We ran r2SCAN+rVV10 on CsRb$_{4}$NaBi$_{2}$ (P$\bar{6}$m2, no. 187) and found that its E above hull is 68 meV/atom, its energy of cohesion is 1.74 eV atom⁻¹, its density of states at the Fermi level is 0.09 per eV per atom, its band value of the electronic specific heat coefficient is 1.68 mJ/(mol K²), its mass density is 3.93 g/cm³ and its energy of formation including the spin-orbit interaction is -0.446 eV atom⁻¹.
When SrZn$_{3}$Sn$_{3}$ (R$\bar{3}$m, no. 166) is calculated with r²SCAN, the E above hull is 113 meV/atom, the energy of cohesion is 2.47 eV atom⁻¹, the density of states at the Fermi level is 0.35 per eV per atom, the band value of the electronic specific heat coefficient is 5.81 mJ/(mol K²), the mass density is 6.28 g/cm³ and the energy of formation including the spin-orbit interaction is -0.186 eV atom⁻¹.
When SrPd3AuIn (P-6m2) is calculated with r²SCAN, the E above hull is 31 meV/atom, the energy of cohesion is 3.94 eV atom⁻¹, the density of states at the Fermi level is 0.33 per eV per atom, the band value of the electronic specific heat coefficient is 4.74 mJ/(mol K²), the mass density is 9.74 g/cm³ and the energy of formation including the spin-orbit interaction is -0.620 eV atom⁻¹.
When La$_{2}$Pt$_{4}$CuP$_{3}$ (P$\bar{4}$m2, no. 115) is calculated with r²SCAN, the E above hull is 99 meV/atom, the energy of cohesion is 5.51 eV atom⁻¹, the density of states at the Fermi level is 0.43 per eV per atom, the band value of the electronic specific heat coefficient is 10.1 mJ/(mol K²), the mass density is 11.26 g/cm³ and the energy of formation including the spin-orbit interaction is -1.029 eV atom⁻¹.
When Ag$_{2}$BiGeSe$_{4}$ (Pmn2$_{1}$, no. 31) is calculated with r2SCAN+rVV10, the E above hull is 123 meV/atom, the energy of cohesion is 3.13 eV atom⁻¹, the density of states at the Fermi level is 0.23 per eV per atom, the band value of the electronic specific heat coefficient is 4.32 mJ/(mol K²), the mass density is 6.64 g/cm³ and the energy of formation including the spin-orbit interaction is -0.161 eV atom⁻¹.
When La$_{2}$AgAl$_{5}$ (Cmcm, no. 63) is calculated with r²SCAN, the E above hull is 80 meV/atom, the energy of cohesion is 4.00 eV atom⁻¹, the density of states at the Fermi level is 0.55 per eV per atom, the band value of the electronic specific heat coefficient is 10.32 mJ/(mol K²) and the mass density is 4.83 g/cm³.
We ran r2SCAN+rVV10 on Y6Sb5Te (C2/m) and found that its E above hull is 0.0 meV/atom, its energy of cohesion is 5.01 eV atom⁻¹, its density of states at the Fermi level is 0.19 per eV per atom, its band value of the electronic specific heat coefficient is 5.4 mJ/(mol K²), its mass density is 5.96 g/cm³ and its energy of formation including the spin-orbit interaction is -1.469 eV atom⁻¹.
We ran r2SCAN+rVV10 on CuInSe$_{2}$ (P$\bar{4}$m2, no. 115) and found that its E above hull is 0.0 meV/atom, its energy of cohesion is 3.58 eV atom⁻¹, its density of states at the Fermi level is 0.003 per eV per atom, its band value of the electronic specific heat coefficient is 0.028 mJ/(mol K²) and its mass density is 5.77 g/cm³. In the lab, CuInSe2 (I-42d) shows a cohesive energy of 3.239 eV per atom (heat of atomization). In the lab, CuInSe2 (chalcopyrite, I-42d) shows a density of 5.77 g/cm³.
When Sc4Co2Au (R-3m) is calculated with r²SCAN, the E above hull is 156 meV/atom, the energy of cohesion is 4.46 eV atom⁻¹, the density of states at the Fermi level is 0.50 per eV per atom, the band value of the electronic specific heat coefficient is 8.19 mJ/(mol K²), the mass density is 6.42 g/cm³ and the energy of formation including the spin-orbit interaction is -0.335 eV atom⁻¹.
We ran r²SCAN on CoRh$_{12}$Pt$_{3}$ (P4/mmm, no. 123) and found that its E above hull is 26 meV/atom, its energy of cohesion is 5.45 eV atom⁻¹, its density of states at the Fermi level is 1.32 per eV per atom, its band value of the electronic specific heat coefficient is 49.6 mJ/(mol K²), its mass density is 14.02 g/cm³ and its energy of formation including the spin-orbit interaction is -0.013 eV atom⁻¹.
We ran r2SCAN+rVV10 on La$_{2}$N (R$\bar{3}$m, no. 166) and found that its E above hull is 27 meV/atom, its energy of cohesion is 5.47 eV atom⁻¹, its density of states at the Fermi level is 0.32 per eV per atom, its band value of the electronic specific heat coefficient is 2.25 mJ/(mol K²) and its mass density is 6.19 g/cm³.
We ran r2SCAN+U on Mn3O2F6 (Pc) and found that its E above hull is 63 meV/atom, its density of states at the Fermi level is 0.017 per eV per atom, its band value of the electronic specific heat coefficient is 0.4 mJ/(mol K²) and its mass density is 4.13 g/cm³.
When Ca$_{6}$ZnGa$_{3}$ (P2$_{1}$/m, no. 11) is calculated with r²SCAN, the E above hull is 70 meV/atom, the energy of cohesion is 2.59 eV atom⁻¹, the density of states at the Fermi level is 0.32 per eV per atom, the band value of the electronic specific heat coefficient is 7.4 mJ/(mol K²) and the mass density is 3.20 g/cm³.
When Zr2BBr2 (R-3m) is calculated with r2SCAN+rVV10, the E above hull is 0.0 meV/atom, the energy of cohesion is 5.60 eV atom⁻¹, the density of states at the Fermi level is 0.24 per eV per atom, the band value of the electronic specific heat coefficient is 2.85 mJ/(mol K²) and the mass density is 5.57 g/cm³.
When NiRh2Pt5 (Fmmm) is calculated with r²SCAN, the E above hull is 16 meV/atom, the energy of cohesion is 5.54 eV atom⁻¹, the density of states at the Fermi level is 1.05 per eV per atom, the band value of the electronic specific heat coefficient is 19.68 mJ/(mol K²), the mass density is 17.71 g/cm³ and the energy of formation including the spin-orbit interaction is -0.046 eV atom⁻¹.
When NbZn2 (Fd-3m) is calculated with r²SCAN, the E above hull is 0.0 meV/atom, the energy of cohesion is 3.36 eV atom⁻¹, the density of states at the Fermi level is 0.38 per eV per atom, the band value of the electronic specific heat coefficient is 2.67 mJ/(mol K²) and the mass density is 8.41 g/cm³.